First-principles data

Boltzmann equation in PET-OMat, on a structure that the potential relaxed and DFT didn't predicts that NiSiO3 (nickel metasilicate) (R-3) (temperature: 300, grain: 20) has a coherence (tunnelling) conductivity normalised to total κL at 300 K (BTE, MLIP force constants) of 2.39 %, a 4ph share of the total scattering rate of heat-carrying phonons at 300 K (phonon BTE with an ML potential) of 3.5 %, a MLIP-BTE mean free path Λ50 at 50% thermal conductivity accumulation at 300 K of 61.7 nm, a lattice thermal conductivity along the a axis at 300 K from the Boltzmann transport equation with a machine learning interatomic potential of 19.59 W/(m K), a lattice thermal conductivity along the b axis at 300 K from the Boltzmann transport equation with a machine-learning potential of 19.59 W/(m K) and a lattice contribution to the c-axis thermal conductivity at 300 K from Boltzmann transport theory with a machine learning potential (MLP) of 17.83 W/(m K).
Boltzmann equation in PET-MAD, on a structure that the potential relaxed and DFT didn't predicts that Pd3GeO8 (R-3m) (temperature: 300) has a coherence (tunnelling) conductivity normalised to total κL at 300 K (BTE, MLIP force constants) of 1.00 %, a 4ph share of the total scattering rate of heat-carrying phonons at 300 K (phonon BTE with an ML potential) of 3.0 %, a MLIP-BTE mean free path Λ50 at 50% thermal conductivity accumulation at 300 K of 191.1 nm, a lattice thermal conductivity along the a axis at 300 K from the Boltzmann transport equation with a machine learning interatomic potential of 41.69 W/(m K), a lattice thermal conductivity along the b axis at 300 K from the Boltzmann transport equation with a machine-learning potential of 41.69 W/(m K) and a lattice contribution to the c-axis thermal conductivity at 300 K from Boltzmann transport theory with a machine learning potential (MLP) of 52.46 W/(m K).
Boltzmann equation in PET-MAD, on a structure that the potential relaxed and DFT didn't gives Cu2HgSiTe3Se (Cm) (temperature: 300) a coherence (tunnelling) conductivity normalised to total κL at 300 K (BTE, MLIP force constants) of 4.27 %, a 4ph share of the total scattering rate of heat-carrying phonons at 300 K (phonon BTE with an ML potential) of 16.5 %, a MLIP-BTE mean free path Λ50 at 50% thermal conductivity accumulation at 300 K of 61.7 nm, a lattice thermal conductivity along the a axis at 300 K from the Boltzmann transport equation with a machine learning interatomic potential of 1.93 W/(m K), a lattice thermal conductivity along the b axis at 300 K from the Boltzmann transport equation with a machine-learning potential of 1.96 W/(m K) and a lattice contribution to the c-axis thermal conductivity at 300 K from Boltzmann transport theory with a machine learning potential (MLP) of 1.74 W/(m K).
Boltzmann equation in PET-MAD, on a structure that the potential relaxed and DFT didn't gives TlAgZn2As2Se6 (I222) (temperature: 300) a coherence (tunnelling) conductivity normalised to total κL at 300 K (BTE, MLIP force constants) of 35.56 %, a 4ph share of the total scattering rate of heat-carrying phonons at 300 K (phonon BTE with an ML potential) of 13.9 %, a MLIP-BTE mean free path Λ50 at 50% thermal conductivity accumulation at 300 K of 5.1 nm, a lattice thermal conductivity along the a axis at 300 K from the Boltzmann transport equation with a machine learning interatomic potential of 0.38 W/(m K), a lattice thermal conductivity along the b axis at 300 K from the Boltzmann transport equation with a machine-learning potential of 0.46 W/(m K) and a lattice contribution to the c-axis thermal conductivity at 300 K from Boltzmann transport theory with a machine learning potential (MLP) of 0.45 W/(m K).
Boltzmann equation in PET-MAD, on a structure that the potential relaxed and DFT didn't gives Zn3BeSe4 (P-4m2) (temperature: 300) a coherence (tunnelling) conductivity normalised to total κL at 300 K (BTE, MLIP force constants) of 0.55 %, a 4ph share of the total scattering rate of heat-carrying phonons at 300 K (phonon BTE with an ML potential) of 9.8 %, a MLIP-BTE mean free path Λ50 at 50% thermal conductivity accumulation at 300 K of 176.0 nm, a lattice thermal conductivity along the a axis at 300 K from the Boltzmann transport equation with a machine learning interatomic potential of 17.12 W/(m K), a lattice thermal conductivity along the b axis at 300 K from the Boltzmann transport equation with a machine-learning potential of 17.12 W/(m K) and a lattice contribution to the c-axis thermal conductivity at 300 K from Boltzmann transport theory with a machine learning potential (MLP) of 14.15 W/(m K).
Boltzmann equation in PET-MAD, on a structure that the potential relaxed and DFT didn't gives MgGeN2 (magnesium germanium nitride) (I-42d) (temperature: 300) a coherence (tunnelling) conductivity normalised to total κL at 300 K (BTE, MLIP force constants) of 0.59 %, a 4ph share of the total scattering rate of heat-carrying phonons at 300 K (phonon BTE with an ML potential) of 1.5 %, a MLIP-BTE mean free path Λ50 at 50% thermal conductivity accumulation at 300 K of 160.9 nm, a lattice thermal conductivity along the a axis at 300 K from the Boltzmann transport equation with a machine learning interatomic potential of 61.45 W/(m K), a lattice thermal conductivity along the b axis at 300 K from the Boltzmann transport equation with a machine-learning potential of 61.45 W/(m K) and a lattice contribution to the c-axis thermal conductivity at 300 K from Boltzmann transport theory with a machine learning potential (MLP) of 64.44 W/(m K).
Boltzmann equation in PET-MAD, on a structure that the potential relaxed and DFT didn't predicts that NaAgBeAl2O5 (R3m) (temperature: 300) has a coherence (tunnelling) conductivity normalised to total κL at 300 K (BTE, MLIP force constants) of 0.89 %, a 4ph share of the total scattering rate of heat-carrying phonons at 300 K (phonon BTE with an ML potential) of 5.2 %, a MLIP-BTE mean free path Λ50 at 50% thermal conductivity accumulation at 300 K of 23.5 nm, a lattice thermal conductivity along the a axis at 300 K from the Boltzmann transport equation with a machine learning interatomic potential of 40.99 W/(m K), a lattice thermal conductivity along the b axis at 300 K from the Boltzmann transport equation with a machine-learning potential of 40.99 W/(m K) and a lattice contribution to the c-axis thermal conductivity at 300 K from Boltzmann transport theory with a machine learning potential (MLP) of 8.76 W/(m K).